Calculated properties

- Er8Os5Ag3 [Pm-3m, no. 221]: r2SCAN meta-GGA (remark: 4f moments left out) net moment per formula unit 0.00 μB